Calculated properties

formula	symmetry	system	functional	remark	result
spinel GeMg₂O₄	-	Geᵢ center, at the allowed chemical potentials that minimize its formation energy	r²SCAN with HSE06 band edges	further charges may be stable	defect formation energy at the valence band maximum (q = +4) -4.45 eV; defect formation energy at the valence band maximum (q = +1) 3.10 eV; defect formation energy at the valence band maximum (q = 0) 6.81 eV
SrCu2GeS4	P3221	Al on Ge's site, in the growth that favours it most	r²SCAN with HSE06 band edges	-	defect formation energy at the valence band maximum (q = +1) 1.46 eV; defect formation energy at the valence band maximum (q = 0) 1.01 eV; defect formation energy at the valence band maximum (q = -1) 1.09 eV
S₃SeZn₄	R3m	F(Se) center, at the allowed chemical potentials that minimize its formation energy	r²SCAN with HSE06 band edges	further charges may be stable	defect formation energy at the valence band maximum (q = +1) -0.54 eV; defect formation energy at the valence band maximum (q = -1) 3.47 eV; defect formation energy at the valence band maximum (q = -2) 7.03 eV
Al₄O₁₅Sr₆Y₂	C2	Sr(Y) center, at the allowed chemical potentials that minimize its formation energy	r²SCAN with HSE06 band edges	further charges may be stable	defect formation energy at the valence band maximum (q = +1) 1.14 eV; defect formation energy at the valence band maximum (q = 0) 1.55 eV; defect formation energy at the valence band maximum (q = -1) 2.87 eV
Hf₃O₈Zr	I4̄2m	V(O) center, most favourable growth environment for this defect, position 8i, (x, y, z) = (0.25, 0.25, 0.35)	r²SCAN with HSE06 band edges	further charges may be stable	defect formation energy at the valence band maximum (q = +2) -8.08 eV; defect formation energy at the valence band maximum (q = +1) -3.46 eV; defect formation energy at the valence band maximum (q = 0) 1.04 eV
Ba₅SnTe₆	C2/m	Teᵢ center, at the allowed chemical potentials that minimize its formation energy	r²SCAN+rVV10 with HSE06 band edges	further charges may be stable	defect formation energy at the valence band maximum (q = +4) -0.45 eV; defect formation energy at the valence band maximum (q = +3) -0.11 eV; defect formation energy at the valence band maximum (q = +2) 0.16 eV; defect formation energy at the valence band maximum (q = +1) 0.76 eV; defect formation energy at the valence band maximum (q = 0) 1.39 eV; defect formation energy at the valence band maximum (q = -2) 5.08 eV
HfO₇Si₂Sn	C2	F(O) center, 4c site at fractional coordinates (0.14, 0.19, 0.26), growth optimized for forming this defect	r²SCAN with HSE06 band edges	-	defect formation energy at the valence band maximum (q = +1) -1.07 eV; defect formation energy at the valence band maximum (q = 0) 1.60 eV; defect formation energy at the valence band maximum (q = -1) 4.87 eV
As₂CaO₆	P3̄1m	Oᵢ center, at the allowed chemical potentials that minimize its formation energy	r²SCAN with HSE06 band edges	further charges may be stable	defect formation energy at the valence band maximum (q = -2) 12.71 eV
InP₃Rb₆S₁₄	C2/c	Br(S) center, at (0.07, 0.05, 0.35), Wyckoff 8f, defect E_form minimized over allowed chemical potentials	r²SCAN+rVV10 with HSE06 band edges	-	defect formation energy at the valence band maximum (q = +1) 0.03 eV; defect formation energy at the valence band maximum (q = 0) 1.56 eV; defect formation energy at the valence band maximum (q = -1) 3.37 eV
Cu₂HgS₂SiTe₂	C2	Fe(Cu) center, at the allowed chemical potentials that minimize its formation energy	r²SCAN with HSE06 band edges	-	defect formation energy at the valence band maximum (q = +2) 0.25 eV; defect formation energy at the valence band maximum (q = +1) 0.12 eV; defect formation energy at the valence band maximum (q = 0) 0.95 eV
scheelite-type O₄VY	-	vanadium self-interstitial, at the allowed chemical potentials that minimize its formation energy	r²SCAN with HSE06 band edges	-	defect formation energy at the valence band maximum (q = +5) -8.52 eV; defect formation energy at the valence band maximum (q = +4) -7.74 eV; defect formation energy at the valence band maximum (q = +3) -6.47 eV; defect formation energy at the valence band maximum (q = +2) -4.29 eV; defect formation energy at the valence band maximum (q = +1) -1.61 eV; defect formation energy at the valence band maximum (q = 0) 1.48 eV
Cd₃HgS₄	P4̄3m	Hᵢ center, at the allowed chemical potentials that minimize its formation energy	r²SCAN+rVV10 with HSE06 band edges	-	defect formation energy at the valence band maximum (q = +1) 0.04 eV; defect formation energy at the valence band maximum (q = 0) 1.69 eV; defect formation energy at the valence band maximum (q = -1) 3.96 eV